Computed values

Calculations on WRe (space group Pm-3m, #221) with GGA-PBEsol yield a unit cell volume of 30.32 Å³ and a number of atoms in the cell of 2.